Computed values

Calculations on Ni₄ZnO₈ in P6₃mc, hexagonal with r²SCAN+U yield a volume of the conventional unit cell (Z = 2) of 247.8 Å³. With EAM (force field), we obtain for α-titanium in P6₃/mmc, hexagonal a volume of the conventional unit cell of 35.73 Å³ and a number of atoms in the cell of 2. Calculations on BaRhSb in P213 with r²SCAN yield a volume of the conventional unit cell (12 atoms) of 350.2 Å³ and a volume per atom of 29.18 Å³. Calculations on BeZrB in P6₃/mmc, hexagonal with r²SCAN yield a volume of the conventional unit cell (6 atoms) of 70.38 Å³. With r²SCAN+rVV10, we obtain for BaGeP₂ in C2/c, monoclinic a volume of the conventional unit cell of 1644 Å³, a number of formula units Z of 16 and a volume per atom of 25.69 Å³. Calculations on Hg4SSe2Te in I-42m with GGA-PBEsol yield a volume of the conventional unit cell (16 atoms) of 467.4 Å³ and a volume per atom of 29.21 Å³. Calculations on Zn₃Ge₂ in P4/mbm, tetragonal with MACE-MPA-0 (machine-learned potential) yield a volume of the conventional unit cell of 179.3 Å³ and a number of formula units Z of 2. With r²SCAN, we obtain for W₂V₉ in C2/m, monoclinic a volume of the conventional unit cell (22 atoms) of 302.9 Å³. Calculations on Ni₂Sm₃SrO₈ in Amm2, orthorhombic with PBE+U yield a volume of the conventional unit cell (28 atoms) of 355.6 Å³ and a volume per atom of 12.70 Å³. Calculations on Mg2CaHgSe4 in R3m with GGA-PBE yield a volume of the conventional unit cell (hexagonal axes) of 558.7 Å³, a number of formula units Z of 3 and a volume per atom of 23.28 Å³. Calculations on Hg₄RbK₃Cs₄Te₄ in P222, orthorhombic with GGA-PBEsol yield a volume of the conventional unit cell of 624.9 Å³ and a number of formula units Z of 1. With r²SCAN, we obtain for Ca2LaN2 in C2/m a volume of the conventional unit cell (Z = 2) of 223.0 Å³. Calculations on ZnCaNI in R3m, rhombohedral with GGA-PBE yield a volume of the conventional unit cell (hexagonal axes, Z = 3) of 238.1 Å³ and a volume per atom of 19.84 Å³. Calculations on Sn₂Ni₂CuAg₃ in Pm, monoclinic with GGA-PBEsol yield a volume of the conventional unit cell (Z = 2) of 248.1 Å³. With GGA-PBEsol, we obtain for Zn₃Mg₃S₂Se₃Te in Pm, monoclinic a volume of the conventional unit cell (12 atoms) of 287.9 Å³. Calculations on Ta₆C₅ in C2/m, monoclinic with GGA-PBEsol yield a volume of the conventional unit cell (22 atoms) of 260.1 Å³ and a volume per atom of 11.82 Å³. Calculations on GaNaBr₂Cl₂ in Cmcm, orthorhombic with r²SCAN+rVV10 yield a volume of the conventional unit cell (24 atoms) of 715.2 Å³. Calculations on Au4H4SeS3 in Cm with PET-OMat-S+D3(BJ) (machine-learned potential) yield a volume of the conventional unit cell (Z = 2) of 440.0 Å³. With r²SCAN, we obtain for AlIrSi in Pbca, orthorhombic a volume of the conventional unit cell of 715.7 Å³ and a number of atoms in the cell of 48. Calculations on Au₃K₂RbP₂ in R3̄m, rhombohedral with r²SCAN+rVV10 yield a volume of the conventional unit cell (hexagonal axes) of 633.6 Å³ and a number of atoms in the cell of 24. With vdW-DF-cx, we obtain for Ti3IrAgIn3 in P-6 a volume of the conventional unit cell of 145.7 Å³ and a number of atoms in the cell of 8. With MACE-MPA-0 (machine-learned potential), we obtain for InPt₈ in I4/mmm, tetragonal a volume of the conventional unit cell (Z = 2) of 289.2 Å³. Calculations on zinc blende boron phosphide with LDA yield a volume of the conventional unit cell (Z = 4) of 90.71 Å³. Calculations on BiSbOS₂ in P4/nmm, tetragonal with rVV10 yield a volume of the conventional unit cell of 218.4 Å³, a number of atoms in the cell of 10 and a volume per atom of 21.84 Å³. With r²SCAN+rVV10, we obtain for Sn₂SbO₆ in P4₂/mnm, tetragonal a volume of the conventional unit cell of 225.0 Å³, a number of formula units Z of 2 and a volume per atom of 12.50 Å³. Calculations on Al₅Ta in P6₃22, hexagonal with LAK yield a volume of the conventional unit cell of 192.8 Å³ and a number of atoms in the cell of 12. With r²SCAN+rVV10, we obtain for SnU₂Cs₂Te₆ in C2/m, monoclinic a volume of the conventional unit cell of 942.5 Å³ and a number of atoms in the cell of 22. With HSE12s, we obtain for face-centered cubic ruthenium a volume of the conventional unit cell of 52.49 Å³ and a number of atoms in the cell of 4. Calculations on InNaB₂C₂ in P3̄m1, trigonal with PET-OMat-S (machine-learned potential) yield a volume of the conventional unit cell of 66.88 Å³, a number of formula units Z of 1 and a volume per atom of 11.15 Å³. With r²SCAN, we obtain for V₂Rb₂Cs₂O₇ in C2/m, monoclinic a volume of the conventional unit cell (26 atoms) of 530.1 Å³. With r²SCAN, we obtain for La3AgZn8 in R3m a volume of the conventional unit cell (hexagonal axes, 36 atoms) of 714.2 Å³ and a volume per atom of 19.84 Å³. With r²SCAN, we obtain for Fe₂Ni₇S₈ in R3̄m, rhombohedral a volume of the conventional unit cell (hexagonal axes, Z = 3) of 776.7 Å³.